Task: estimate the DFT-r2SCAN result for Rb2NaRhH6 (#164).
Answer: vibrational free energy F_vib at T = 50 K 122 meV per atom, vibrational free energy F_vib at T = 100 K 119 meV per atom, vibrational free energy F_vib at T = 200 K 106 meV per atom, vibrational free energy F_vib at T = 298 K 88 meV per atom, vibrational free energy F_vib at T = 600 K 5 meV per atom and vibrational free energy F_vib at T = 1000 K -151 meV per atom